{"formula": "C15 CaIr2", "sg": "Fd-3m", "xc": "PBE", "unit-cell volume [Å³]": 435.9, "number of atoms in the cell": 24}
{"formula": "Hf2TiGeO8", "sg": "P1, No. 1", "xc": "MACE-MPA-0+D3(BJ) (machine-learned potential)", "unit-cell volume (Z = 1) [Å³]": 128.7}
{"formula": "CaZnGa3", "sg": "I-4m2", "xc": "r²SCAN", "unit-cell volume (10 atoms) [Å³]": 190.6}
{"formula": "Hg2CdSeTe2", "sg": "P3m1", "xc": "PBEsol", "unit-cell volume (Z = 1) [Å³]": 195.5}
{"formula": "LiZrPtIn", "sg": "F-43m, No. 216", "xc": "r²SCAN", "unit-cell volume (16 atoms) [Å³]": 275.7, "volume per atom [Å³]": 17.23}
{"formula": "YLuSc2O6", "sg": "R3", "xc": "PBEsol", "unit-cell volume (hexagonal axes) [Å³]": 380.9, "number of atoms in the cell": 30}
{"formula": "KHg2-type SrAl2", "xc": "r²SCAN", "unit-cell volume (12 atoms) [Å³]": 301.1}
{"formula": "Ru5Ni", "sg": "P4/mmm", "xc": "PBEsol", "unit-cell volume [Å³]": 77.59, "number of formula units Z": 1}
{"formula": "ordered Ti0.5Zr0.5O2", "sg": "I-4m2, No. 119", "xc": "PBE", "unit-cell volume [Å³]": 157.6, "number of atoms in the cell": 12}
{"formula": "BaCaCdSb2", "sg": "Cmc21, No. 36", "xc": "PET-OMAD-S (machine-learned potential)", "unit-cell volume [Å³]": 639.6, "number of formula units Z": 4}
{"formula": "CdZn4Se4Te", "sg": "Cm, No. 8", "xc": "HSE06", "unit-cell volume [Å³]": 507.3, "number of atoms in the cell": 20}
{"formula": "ThAu2Pb", "sg": "Fm-3m, No. 225", "xc": "r²SCAN", "unit-cell volume [Å³]": 381.1, "number of atoms in the cell": 16}
{"formula": "AuCuIn2Sb4", "sg": "P3m1, No. 156", "xc": "r²SCAN", "unit-cell volume [Å³]": 202.1, "number of formula units Z": 1}
{"formula": "CdI2-type platinum dioxide", "xc": "SevenNet-l3i5+D3(BJ) (machine-learned potential)", "unit-cell volume (Z = 1) [Å³]": 35.63}
{"formula": "Ta3W2Cu", "sg": "P4/mmm, No. 123", "xc": "SevenNet-l3i5 (machine-learned potential)", "unit-cell volume (Z = 1) [Å³]": 98.55}
{"formula": "germanium selenide", "sg": "I4/mmm, No. 139", "xc": "rev-vdW-DF2", "unit-cell volume [Å³]": 89.69, "number of atoms in the cell": 4}